Simulation summary

Formula & Symmetry & Functional & Result \\
\hline
OsLu₄ & I4/mmm & DFT-PBEsol & magnetization M 0.0 Bohr magnetons per atom \\
ordered Mg₀.₅Zn₀.₅O & P3m1 & vdW-DF2 & bulk modulus 114 GPa \\